Zr3Ni4Sb2As2 (I-42m, No. 121), at 300 K by r2SCAN meta-GGA -> phonon frequency below which 50% of the heat is carried for a grain size of 100 nm 77 cm-1, phonon frequency below which 90% of the heat is carried for a grain size of 100 nm 175 cm-1
ZnInAsTe (R3m), at 300 K by r2SCAN+rVV10 -> phonon frequency below which 50% of the heat is carried for a grain size of 100 nm 50 cm-1, phonon frequency below which 90% of the heat is carried for a grain size of 100 nm 106 cm-1
LaCuTe2 (P21/c, No. 14), at 300 K by r2SCAN+rVV10 -> phonon frequency below which 50% of the heat is carried for a grain size of 100 nm 35 cm-1, phonon frequency below which 90% of the heat is carried for a grain size of 100 nm 94 cm-1
FeAsO4 (P-1, No. 2), at 300 K by r2SCAN+U -> phonon frequency below which 50% of the heat is carried for a grain size of 100 nm 73 cm-1, phonon frequency below which 90% of the heat is carried for a grain size of 100 nm 202 cm-1
SrCa5Se6 (C2/m, No. 12), at 300 K by r2SCAN+rVV10 -> phonon frequency below which 50% of the heat is carried for a grain size of 100 nm 85 cm-1, phonon frequency below which 90% of the heat is carried for a grain size of 100 nm 137 cm-1
Mg6CrS8 (Fm-3m, No. 225), at 300 K by r2SCAN meta-GGA -> phonon frequency below which 50% of the heat is carried for a grain size of 100 nm 109 cm-1, phonon frequency below which 90% of the heat is carried for a grain size of 100 nm 247 cm-1
BaSeS2 (P-421m, No. 113), at 600 K by r2SCAN+rVV10 -> phonon frequency below which 50% of the heat is carried for a grain size of 100 nm 49 cm-1, phonon frequency below which 90% of the heat is carried for a grain size of 100 nm 93 cm-1
Ba2SrCaSb2O (Immm, No. 71), at 300 K by r2SCAN+rVV10 -> phonon frequency below which 50% of the heat is carried for a grain size of 100 nm 59 cm-1, phonon frequency below which 90% of the heat is carried for a grain size of 100 nm 179 cm-1
K2Mg2Si2O7 (P-31m), at 600 K by r2SCAN meta-GGA -> phonon frequency below which 50% of the heat is carried for a grain size of 100 nm 134 cm-1, phonon frequency below which 90% of the heat is carried for a grain size of 100 nm 485 cm-1
MgAl2Se4 (I-42m, No. 121), at 300 K by r2SCAN+rVV10 -> phonon frequency below which 50% of the heat is carried for a grain size of 100 nm 68 cm-1, phonon frequency below which 90% of the heat is carried for a grain size of 100 nm 120 cm-1
SnS2 (R-3m), at 300 K by r2SCAN+rVV10 -> phonon frequency below which 50% of the heat is carried for a grain size of 100 nm 77 cm-1, phonon frequency below which 90% of the heat is carried for a grain size of 100 nm 161 cm-1
CeS2 (Pnma, No. 62), at 600 K by r2SCAN meta-GGA -> phonon frequency below which 50% of the heat is carried for a grain size of 100 nm 60 cm-1, phonon frequency below which 90% of the heat is carried for a grain size of 100 nm 133 cm-1
KMgMnCl6 (C2/c), at 300 K by r2SCAN+U+rVV10 -> phonon frequency below which 50% of the heat is carried for a grain size of 100 nm 39 cm-1, phonon frequency below which 90% of the heat is carried for a grain size of 100 nm 137 cm-1
alpha-Mn2GeO4, at 300 K by r2SCAN+U -> phonon frequency below which 50% of the heat is carried for a grain size of 100 nm 72 cm-1, phonon frequency below which 90% of the heat is carried for a grain size of 100 nm 176 cm-1
Mg2Se3O8 (C2/c, No. 15), at 300 K by r2SCAN meta-GGA -> phonon frequency below which 50% of the heat is carried for a grain size of 100 nm 58 cm-1, phonon frequency below which 90% of the heat is carried for a grain size of 100 nm 267 cm-1
CuMnIn4S8 (R3m, No. 160), at 300 K by r2SCAN meta-GGA -> phonon frequency below which 50% of the heat is carried for a grain size of 100 nm 47 cm-1, phonon frequency below which 90% of the heat is carried for a grain size of 100 nm 121 cm-1
CdZn2Te3 (Cc, No. 9), at 300 K by r2SCAN+rVV10 -> phonon frequency below which 50% of the heat is carried for a grain size of 100 nm 39 cm-1, phonon frequency below which 90% of the heat is carried for a grain size of 100 nm 94 cm-1
Li2Si2O5 (Ccc2), at 600 K by r2SCAN meta-GGA -> phonon frequency below which 50% of the heat is carried for a grain size of 100 nm 101 cm-1, phonon frequency below which 90% of the heat is carried for a grain size of 100 nm 411 cm-1
ThTi2O6 (C2/m), at 300 K by r2SCAN meta-GGA -> phonon frequency below which 50% of the heat is carried for a grain size of 100 nm 116 cm-1, phonon frequency below which 90% of the heat is carried for a grain size of 100 nm 408 cm-1
Ba2Pd(AsO4)2 (C2/m, No. 12), at 600 K by r2SCAN meta-GGA -> phonon frequency below which 50% of the heat is carried for a grain size of 100 nm 48 cm-1, phonon frequency below which 90% of the heat is carried for a grain size of 100 nm 361 cm-1
Rb6OBr4 (R-3c), at 300 K by r2SCAN+rVV10 -> phonon frequency below which 50% of the heat is carried for a grain size of 100 nm 27 cm-1, phonon frequency below which 90% of the heat is carried for a grain size of 100 nm 82 cm-1
SrCo4O8 (C2/m, No. 12), at 600 K by r2SCAN+U -> phonon frequency below which 50% of the heat is carried for a grain size of 100 nm 217 cm-1, phonon frequency below which 90% of the heat is carried for a grain size of 100 nm 369 cm-1
Sr4TeSe3 (P2/c, No. 13), at 300 K by r2SCAN+rVV10 -> phonon frequency below which 50% of the heat is carried for a grain size of 100 nm 63 cm-1, phonon frequency below which 90% of the heat is carried for a grain size of 100 nm 107 cm-1
W3MoTe6Se2 (P-6m2), at 300 K by r2SCAN+rVV10 -> phonon frequency below which 50% of the heat is carried for a grain size of 100 nm 67 cm-1, phonon frequency below which 90% of the heat is carried for a grain size of 100 nm 103 cm-1